At the PBEsol level, Sn2PbSi (R3m) (lattice parameters set to Sn2GeSi values) (remark: without LO-TO splitting) shows a highest zone-center phonon frequency of 358 cm-1. According to r2SCAN, the (010) surface of Mo3S4 (P-1) (S-terminated, with S, 2 Mo and S beneath) has a work function of 5.5 eV.